r2SCAN shifted to the HSE06 gap with spin–orbit coupling predicts that KTlZnBr4 (P2_1/m) has a refractive index n along [010] at λ = 589 nm of 1.94, a refractive index at 589 nm normal to the bc plane of 1.96 and an index of refraction along c at a wavelength of 589 nm of 2.01. DFT-r2SCAN predicts that a neutral In vacancy in Cu2In2SeS3 (C2) (In-rich) has an E_f of 2.9 eV. DFT-r2SCAN predicts that Be3Cd2Zn2Se7 (R3m) has an effective mass of electrons of 0.18 mₑ. DFT-r2SCAN gives K3Ta3O6(BO3)2 (P-62m) (remark: signs depend on the cell's orientation) an electrooptic constant r11 of -0.87 pm/V. r2SCAN+rVV10 gives Mn2GeTaSe6 (Pm) a largest atomic magnetic moment of 4.29 Bohr magnetons, a saturation magnetic polarisation Js of 0.00 T, a magnitude of the spin polarization at the Fermi level of 0.00 % and an energy gain of the FM state over the most stable alternative spin configuration of -162 meV per magnetic atom. DFT-PBEsol gives Sr2LaTaO6 (R-3) a calculated lowest direct bandgap of 3.902 eV. r2SCAN+rVV10 gives CuCd2GaTe4 (I-42m) a shear modulus of elasticity of 19 GPa and an E of 50 GPa. PBEsol with the coupling to phonons gives Nb3WSe8 (Pm) a linear specific heat coefficient of 43.28 mJ/(mol K²). DFT-r2SCAN gives Ti6AlAs2 (P-62m) (remark: metallic, and in good metals electrons carry most of the heat) a bulk modulus divided by modulus of rigidity of 1.89, a longitudinal sound velocity of 6.61 km/s, a transverse wave speed cT of 3.68 km/s, a Debye-averaged speed of sound of 4.10 km/s, a Debye temperature (ΘD) of 481 K and a theoretical minimum κL of 1.2 W/(m K). DFT-r2SCAN predicts that TaNb6Ru (I4/mmm) (remark: metallic, and in good metals electrons carry most of the heat) has a bulk modulus divided by modulus of rigidity of 3.34, a longitudinal sound velocity of 5.22 km/s, a transverse wave speed cT of 2.41 km/s, a Debye-averaged speed of sound of 2.72 km/s, a Debye temperature (ΘD) of 313 K and a theoretical minimum κL of 0.84 W/(m K). DFT-PBEsol gives Pu2Pt2Pb (P4/mbm) a formation enthalpy of -0.8 eV per atom. r2SCAN+rVV10 gives TlIn2Ga3I6 (C2/m) a n(Ga 4s) per atom summed over filled states of 2.0, a VBM-referenced center of mass of the occupied Ga 4s partial DOS of -4.13 eV, a n(Ga 4p) per atom summed over filled states of 1.1, a n(I 5p) per atom summed over filled states of 5.1 and a VBM-referenced center of mass of the occupied I 5p partial DOS of -2.81 eV. DFT-r2SCAN gives Ca2Pt7AlSi3 (I-4m2) a shear modulus of elasticity of 57.5 GPa, an E of 154 GPa, a transverse contraction ratio of 0.34, a density of 11.6 g/cm^3, a bulk modulus of 157 GPa and a universal anisotropy index A^U of 0.11. DFT-r2SCAN gives Pr4O4(PO4)Cl (Pmn21) a n(Cl 3p) per atom summed over filled states of 5.6 and a VBM-referenced center of mass of the occupied Cl 3p partial DOS of -1.49 eV. PET-OMAD-S (machine-learned potential) predicts that ordered Mg0.5Hg0.5S (P-4m2) (uniaxial [100] strain of -1%) has a lowest optical phonon frequency at Γ (imaginary shown as negative) of 51.78 cm-1. MACE-MPA-0 (machine-learned potential) predicts that TiRhAs (F-43m) has a lowest optical phonon frequency at Γ (imaginary shown as negative) of 170.7 cm-1. r2SCAN+rVV10 predicts that Pm-3m ScAl3(111) on P-3m1 MgBr2(0001) has a minimum interfacial distance of 3.60 Å and a potential step due to the interface dipole of 0.417 eV. isotropic Eliashberg theory in r2SCAN gives Ti2InN (P63/mmc) a Tc from the isotropic Eliashberg equations using r2SCAN with any SOC correction applied of 1.0 K. DFT-r2SCAN predicts that Ca2Ni3Si2 (Pmma) has a formation enthalpy of -0.6 eV per atom. r2SCAN with spin–orbit coupling predicts that Ag2In2Te3S (C2) (remark: The undoped crystal's own electrons and holes change the coefficient by 10 μV/K or more up to 10¹⁸ per cm³ at 600 K and up to 10¹⁹ at 900 K, and the second set's often at heavier doping and lower temperature too. Those values, of which some even have their sign reversed, hang on the gap, and on giving electrons and holes the same relaxation time. r2SCAN usually makes a gap too narrow. HSE06 gives these bands a gap of 0.94 eV) has a relaxation-time-normalized electrical conductivity of the undoped crystal at 300 K of 3.6e-05 ×10¹⁸ per Ω m s, a relaxation-time-normalized electrical conductivity of the undoped crystal at 600 K of 0.018 ×10¹⁸ per Ω m s and a relaxation-time-normalized electrical conductivity of the undoped crystal at 900 K of 0.18 ×10¹⁸ per Ω m s. DFT-PBEsol predicts that LaPtSb (P6_3/mmc) has a B0 of 98 GPa. r2SCAN with HSE06's shift predicts that a-Si–Al–B–O–N (17.5 at.% Si, 11.9 at.% Al, 7.8 at.% B, 59.7 at.% O and 3.1 at.% N) (remark: a learned potential made the glass) has a calculated Tauc-plot optical bandgap of 6.567 eV and a refractive index (633 nm) of 1.536. DFT-HSE06 predicts that a (110)-cut slab of MgNi2Ga (~8 Å thick, outermost Ga replaced by Al) (remark: doubtful) has a density of states N(E) averaged over approximately EF ± 0.2 eV of 0.341 states/eV per atom. DFT-r2SCAN predicts that Y2RuPd (P4/mmm) has a mean imaginary dielectric constant ε₂ due to interband transitions at wavelengths of 800 to 2500 nm of 28.